DFT (r2SCAN) gives Mg₂CrRh₃ [Cmmm, No. 65] a logarithmic volume derivative of the magnetic moment of 0.96 and a bulk modulus (K) of 147 GPa.
DFT (r2SCAN) predicts that Ti₆RhZn₅ [Immm, No. 71] has a logarithmic volume derivative of the magnetic moment of 5.52 and a bulk modulus (K) of 125 GPa.
DFT (r2SCAN) predicts that La2MnPt4Sn3 [P-4m2] has a logarithmic volume derivative of the magnetic moment of 0.30 and a bulk modulus (K) of 114 GPa.
DFT (r2SCAN) gives ZrRu₅Ga₄ [P4/mmm, No. 123] a logarithmic volume derivative of the magnetic moment of 5.06 and a bulk modulus (K) of 213 GPa.
DFT (r2SCAN) gives FeCoGa₂ [P4/mmm, No. 123] a logarithmic volume derivative of the magnetic moment of 1.36 and a bulk modulus (K) of 160 GPa.
DFT (r2SCAN) gives V₃W₂Cr [Cmmm, No. 65] a logarithmic volume derivative of the magnetic moment of 5.93 and a bulk modulus (K) of 199 GPa.
DFT (r2SCAN) gives Zr₃NbFe₈ [R3m, No. 160] a logarithmic volume derivative of the magnetic moment of 1.23 and a bulk modulus (K) of 144 GPa.
DFT (r2SCAN) gives Mn₅S₈ [C2/m, No. 12] a logarithmic volume derivative of the magnetic moment of 0.38 and a bulk modulus (K) of 37.8 GPa.
DFT (r2SCAN) predicts that La₅IrGe₂N [Cmc2₁, No. 36] has a logarithmic volume derivative of the magnetic moment of 8.37 and a bulk modulus (K) of 57.0 GPa.
DFT (r2SCAN) gives Sr4Ru3O12 [Pmn21] a logarithmic volume derivative of the magnetic moment of 0.30 and a bulk modulus (K) of 109 GPa.
Measurements on Ba2HoCu3O7 (Pmmm) find a bulk modulus of 167 GPa (powder, oxygen content 7-δ, high-pressure X-ray diffraction). DFT (r2SCAN) gives HoBCO (Ba₂HoCu₃O₇) (remark: 4f moments left out) a logarithmic volume derivative of the magnetic moment of 0.07 and a bulk modulus (K) of 121 GPa.
DFT (r2SCAN) gives Rb₄KHg₃F₁₂ [Im3̄m, No. 229] a logarithmic volume derivative of the magnetic moment of 0.13 and a bulk modulus (K) of 44.9 GPa.
r2SCAN+rVV10 gives SrCr4Se8 [R-3m] a logarithmic volume derivative of the magnetic moment of 0.24 and a bulk modulus (K) of 35.9 GPa.
DFT (r2SCAN) gives La₂YGa [Cmcm, No. 63] a logarithmic volume derivative of the magnetic moment of 1.29 and a bulk modulus (K) of 32.5 GPa.
DFT (r2SCAN) predicts that Y₃Co₂Al₅ [P4/mbm, No. 127] has a logarithmic volume derivative of the magnetic moment of 6.07 and a bulk modulus (K) of 87.0 GPa.
DFT (r2SCAN) gives TiCrC₂ [P6₃/mmc, No. 194] a logarithmic volume derivative of the magnetic moment of 16.4 and a bulk modulus (K) of 255 GPa.